Calculated properties

## Eu2BN2Br (No. 166)
r2SCAN results
calculated bandgap: 0.1 eV

## Pd2HfGa (Fm-3m)
r²SCAN+rVV10 results
calculated bandgap: 0.0 eV

## CaHfO3 (No. 63)
PBE results
ΔH_f: -3.3 eV/atom
experimental value: CaHfO3 (Pnma): formation enthalpy = -425.1 kcal/mol (298 K)

## L12 ScAl3, under biaxial strain of -4.5% in the (110) plane
PET-OMAD-S (machine-learned potential) results
volume per atom: 16 Å^3/atom

## KAgCa2Cl6 (No. 146)
r²SCAN+rVV10 results
mass density: 2.69 g cm⁻³
energy above the convex hull of competing phases: 45 meV/atom
atomisation energy per atom: 3.89 eV/atom

## TlCd(NO2)3 (No. 8)
r2SCAN results
mass density: 4.56 g cm⁻³
energy above the convex hull of competing phases: 136 meV/atom
atomisation energy per atom: 3.60 eV/atom

## InAs subjected to a strain of +1.7%
golden rule with model ε(q) on k·p from HSE with spin-orbit coupling, exact exchange interpolated by composition results
log₁₀ of the direct h-h-e Auger–Meitner coefficient C_p: -25.93 cm⁶/s

## CoRuAl2 (No. 225)
PBEsol results
phonon-limited resistivity along the most conductive direction at room temperature: 5.60 μΩ·cm
maximum-to-minimum directional resistivity ratio: 1.00
resistivity of a square wire of width 8 nm at room temperature: 15.2 μΩ·cm

## LaRh2Ge2 (No. 139)
r2SCAN results
ΔH_f: -1.0 eV/atom

## ordered Cd0.5Zn0.5Te (No. 115)
PBE results
electron effective mass m*: 0.08 m_0

## NiSi2P3 (No. 44)
r2SCAN results
mean linear thermal expansion coefficient at room temperature within the full quasi-harmonic approximation (r2SCAN): 4.3 ppm/K
proportion of the positive part of the thermal expansion coefficient α at room temperature cancelled by phonons with Grüneisen parameter γ < 0, from the r2SCAN functional: 19 %

## ZrTaCN (No. 156)
PET-OMat-S (machine-learned potential) results
elastic stiffness c44: 97.57 GPa
polycrystalline Poisson's ratio ν (Hill average): 0.273
isotropic aggregate V_P: 6.448 km s⁻¹
speed of sound (shear waves, polycrystal): 3.603 km s⁻¹
Θ_D (elastic): 526.3 K